DFT results

[DFT (PBE)] Ge2AsP, Si(As) center (site 3 of 3) in a sheet, x_Si = 11.1%: separation of the outermost nuclei along the surface normal = 5.040 Å, mean dopant–neighbour distance over the 3 closest atoms = 2.399 Å, relative change in area per atom = 0.583 %